{"formula": "rhombohedral Hf1 O3 Zn1", "sg": "No. 148", "xc": "r²SCAN", "unit-cell volume (hexagonal axes, 30 atoms) [Å³]": 345.9}
{"formula": "monoclinic Br3 Te1", "sg": "No. 8", "xc": "HSE06+D3", "conventional cell volume [Å³]": 588.3, "number of atoms in the cell": 16}
{"formula": "orthorhombic Ca1 Ga2 Pd5", "sg": "No. 71", "xc": "r²SCAN", "conventional cell volume [Å³]": 276.5, "number of formula units Z": 2}
{"formula": "cubic C3 N1 Ta1 Ti3", "sg": "No. 221", "xc": "r²SCAN", "unit-cell volume [Å³]": 82.00, "number of formula units Z": 1, "volume per atom [Å³]": 10.25}
{"formula": "tetragonal Pb3 Sn1 Te4", "sg": "No. 123", "xc": "r²SCAN+rVV10", "unit cell volume (8 atoms) [Å³]": 268.7}
{"formula": "tetragonal Ge1 Na1 Pd1", "sg": "No. 121", "xc": "r²SCAN", "cell volume [Å³]": 477.4, "number of formula units Z": 8}
{"formula": "tetragonal Ge1 Nb2", "sg": "No. 139", "xc": "r²SCAN", "cell volume V [Å³]": 102.5, "number of atoms in the cell": 6}
{"formula": "trigonal Ge2 Se3 Sn1", "sg": "No. 156", "xc": "r²SCAN+rVV10", "unit cell volume (Z = 1) [Å³]": 145.7}
{"formula": "Al2PN", "sg": "Cm", "xc": "GGA-PBEsol", "unit cell volume [Å³]": 350.7, "number of atoms in the cell": 24}
{"formula": "cubic F6 Rb1 Ta1", "sg": "No. 225", "xc": "r²SCAN", "conventional cell volume (32 atoms) [Å³]": 841.3, "volume per atom [Å³]": 26.29}
{"formula": "ferroelectric LiNbO3", "xc": "PET-OMAD-S (machine-learned potential)", "unit cell volume (hexagonal axes) [Å³]": 315.5, "number of formula units Z": 6}
{"formula": "tetragonal O6 Sc1 Sr2 Ta1", "sg": "No. 123", "xc": "SevenNet-0 (machine-learned potential)", "cell volume V (10 atoms) [Å³]": 136.5}
{"formula": "trigonal Se7 Te1 W4", "sg": "No. 156", "xc": "PBE+D3(BJ)", "unit cell volume [Å³]": 244.5, "number of formula units Z": 1}
{"formula": "tetragonal Al1 Fe13 La6", "sg": "No. 140", "xc": "r²SCAN", "volume of the conventional unit cell [Å³]": 1596, "number of formula units Z": 4}
{"formula": "trigonal Lu2 S2 Te1", "sg": "No. 164", "xc": "r²SCAN", "volume of the unit cell [Å³]": 125.8, "number of formula units Z": 1}
{"formula": "tetragonal Cu1 O3 Sn2", "sg": "No. 139", "xc": "r²SCAN+rVV10", "unit-cell volume [Å³]": 304.1, "number of formula units Z": 4, "volume per atom [Å³]": 12.67}